DFT results

Compound; Space group; Functional; Energy above hull [meV/atom]; Cohesive energy [eV/atom]; Density [g/cm³]; Formation energy with spin-orbit coupling [eV/atom]
triclinic Li2HgGa2I6; P-1, #2; r2SCAN+rVV10; 53; 2.45; 4.78; -0.737